formula & space group & case & functional & remark & result \\
\hline
trirutile ZnTa$_2$O$_6$ & - & +0.5% biaxial strain in the (100) plane & DFT-r2SCAN & - & onset of strong absorption (10 per μm) 3.943 eV; reflectance at 589 nm 16.58 %; refractive index at 589 nm 2.374; extinction coefficient at 589 nm 0.000; refractive index at 193 nm 1.855; extinction coefficient at 193 nm 1.415 \\
4H-SiC & No. 186 & Ti$_\text{Si}$-V$_\text{Si}$ pair & DFT-HSE06 & Ti_Si–v_Si(+1) can rearrange into a lower defect; Ti_Si–v_Si can rearrange into a lower defect & net spin moment (charge +1) 1 μB \\
Co2PtNi & Pmma & - & EAM (force field) & - & bulk modulus 190 GPa \\
Al5C3N & P63/mmc & Ni on Al's site, site 4f at 1/3 2/3 0.05, in the growth that favours it most & r²SCAN with HSE06 band edges & - & formation energy with Fermi level at valence band top (charge +1) 3.05 eV; formation energy with Fermi level at valence band top (charge 0) 3.46 eV; formation energy with Fermi level at valence band top (charge -1) 4.26 eV; formation energy with Fermi level at valence band top (charge -2) 5.81 eV; formation energy with Fermi level at valence band top (charge -3) 7.96 eV \\
trigonal La$_2$Ni$_4$AlSi & No. 164 & - & DFT-r2SCAN & - & interband ε2 (0.5 eV) 61; interband ε2 (0.75 eV) 31; interband ε2 (1 eV) 21; interband ε2 (1.25 eV) 18; interband ε2 (1.5 eV) 20; interband ε2 (2 eV) 15 \\
tetragonal Ba$_2$SeH$_2$ & No. 139 & - & DFT-r2SCAN & - & lowest optical phonon at the zone centre (negative if imaginary) 72.02 cm⁻¹; mean electronic relative permittivity 4.705; long-wavelength refractive index (mean over directions) 2.169; birefringence (extraordinary less ordinary index) -0.004 \\
monoclinic KSbO$_2$ & No. 15 & free holes & r²SCAN + SOC & - & highest power factor over relaxation time (300 K) 15 ×10¹⁰ W/(m K² s); highest power factor over relaxation time (600 K) 30 ×10¹⁰ W/(m K² s); highest power factor over relaxation time (900 K) 38 ×10¹⁰ W/(m K² s) \\
m-HfO$_2$ & - & In$_\text{Hf}$-Si$_\text{Hf}$ pair & PBE0 & the host may rearrange around In_Hf–Si_Hf(+1); the host may rearrange around In_Hf–Si_Hf(+2) & transition level above valence band (+2/+1) 0.58 eV \\
BiCdSe2I & C2/m & - & DFT-HSE06 & - & calculated least direct gap 2.07 eV; calculated band gap with spin-orbit coupling 1.59 eV; calculated least direct gap with spin-orbit coupling 1.65 eV \\
amorphous O-Zr (33.3 at.% Zr, balance O) & - & W$_\text{Zr}$, mean over sites & DFT-HSE06 & this method missed its lab check; a learned potential made the glass & vertical level above valence band (charge +2 to +1) 4.06 eV; vertical level below conduction band (charge +2 to +1) 1.15 eV; vertical level above valence band (charge +1 to +2) 1.96 eV; vertical level below conduction band (charge +1 to +2) 3.25 eV; vertical level above valence band (charge +1 to 0) 4.67 eV; vertical level below conduction band (charge +1 to 0) 0.54 eV \\
tetragonal Zr$_2$PtH$_2$ & No. 139 & - & SevenNet-0 (machine-learned potential) & - & lowest optical phonon at the zone centre (negative if imaginary) 39.87 cm⁻¹ \\
MnGeOSe & P4/nmm & - & r²SCAN+rVV10 & - & distance to the next valence band of its spin 0.27 eV \\
rhombohedral ordered Cd$_{0.75}$Hg$_{0.25}$S$_{0.5}$Te$_{0.5}$ & No. 160 & - & DFT (LDA) & - & volume 29 Å³ per atom \\
trigonal BaThV$_2$O$_8$ & No. 164 & - & DFT-r2SCAN & - & mean Bader basin volume (Ba) 25.4 Å³; mean Bader basin volume (Th) 19.4 Å³; mean Bader basin volume (V) 7.7 Å³; mean Bader basin volume (O) 18.7 Å³ \\
CaSe(100) [Fm$\bar{3}$m] grown on BaSnO$_3$(100) [Pm$\bar{3}$m] & - & - & r²SCAN+rVV10 with HSE06 band edges & - & valence offset (film less substrate) 2.48 eV; conduction offset (film less substrate) 2.74 eV \\
orthorhombic Hf$_3$S & No. 63 & - & DFT-r2SCAN & - & interband ε2 (3 eV) 16; interband ε2 (5 eV) 8.4 \\